Calculated properties

Calculations on Ti2Si (titanium silicide) in R-3m with GGA-PBE yield a unit cell volume (hexagonal axes) of 157.0 Å³ and a number of atoms in the cell of 9.
With r²SCAN, we obtain for intermetallic CaCo2Ni3 in Cmmm a unit cell volume of 164.2 Å³, a number of formula units Z of 2 and a volume per atom of 13.68 Å³.
With GGA-PBEsol, we obtain for ScPS2Se2 in P1 a unit cell volume of 143.0 Å³ and a number of atoms in the cell of 6.
Calculations on Ru2VSi in P4/mmm with r²SCAN yield a volume of the conventional unit cell (4 atoms) of 51.44 Å³ and a volume per atom of 12.86 Å³.
Calculations on BaSr3S2H4 in Cm with r²SCAN-L yield a unit cell volume of 440.2 Å³ and a number of formula units Z of 2.
Calculations on PtCoOSe in R3m with GGA-PBEsol yield a volume of the unit cell (hexagonal axes, Z = 3) of 163.1 Å³.
Calculations on Au6AlSi (gold aluminum silicide) in P-1 with r²SCAN yield a unit cell volume of 285.0 Å³ and a number of atoms in the cell of 16.
With LDA, we obtain for ZrTi2Pb2Sn2 in Fmmm (remark: doubtful: it relaxed to a cell whose proportions differ from the given one's by over 8%) a unit cell volume of 585.2 Å³ and a number of formula units Z of 4.
Calculations on Ba4SeTe3 in Cmmm with HSE06 yield a cell volume V of 668.7 Å³, a number of formula units Z of 2 and a volume per atom of 41.79 Å³.
With LDA, we obtain for InGaS2 (indium gallium sulfide) in R3m a volume of the unit cell (hexagonal axes) of 273.2 Å³ and a number of formula units Z of 3.
With r²SCAN, we obtain for intermetallic Ti8Mo2Os in C2/m a unit cell volume of 355.7 Å³ and a number of atoms in the cell of 22.
Calculations on V6CoPd in Pm-3 with GGA-PBEsol yield a cell volume of 102.0 Å³ and a number of formula units Z of 1.
Calculations on InVO4 in Cmcm with r²SCAN yield a cell volume V (24 atoms) of 325.4 Å³ and a volume per atom of 13.56 Å³.
With PW91, we obtain for K2PbPCl in Cmmm (remark: doubtful: the k-mesh, or the interpolation on it, may be too coarse) a volume of the unit cell of 346.0 Å³, a number of atoms in the cell of 10 and a volume per atom of 34.60 Å³.
With HSE06, we obtain for Nb (niobium metal) in Cccm a cell volume V (12 atoms) of 220.2 Å³.
Calculations on Ta2SSe3 in P3m1 with PBE+D3(BJ) yield a unit cell volume of 122.1 Å³, a number of formula units Z of 1 and a volume per atom of 20.35 Å³.
With r²SCAN+rVV10, we obtain for Sn2GeBr6 in P-31m a cell volume (Z = 1) of 291.1 Å³.
Calculations on ZrMo2O7 (zirconium molybdenum oxide) in P2_1/c with r²SCAN+rVV10 yield a unit-cell volume of 936.8 Å³ and a number of atoms in the cell of 80.
Calculations on intermetallic Co2GaAl in P4/mmm with GGA-PBE yield a unit cell volume of 47.48 Å³ and a number of formula units Z of 1.
With GGA-PBE, we obtain for hcp Ag in P63/mmc a unit cell volume (2 atoms) of 35.78 Å³ and a volume per atom of 17.89 Å³.
Calculations on Rh2Sn in Pnma with r²SCAN yield a unit cell volume (12 atoms) of 188.6 Å³ and a volume per atom of 15.72 Å³.
With r²SCAN, we obtain for CsLuCd3S5 (cesium lutetium cadmium sulfide) in R3m a conventional cell volume (hexagonal axes) of 793.8 Å³ and a number of formula units Z of 3.
With r²SCAN+rVV10, we obtain for SbAs7 in Pm a volume of the conventional unit cell of 196.2 Å³, a number of formula units Z of 1 and a volume per atom of 24.53 Å³.
Calculations on SrBaZr2O6 (strontium barium zirconium oxide) in P4/mmm with GGA-PBEsol yield a unit cell volume of 143.7 Å³ and a number of atoms in the cell of 10.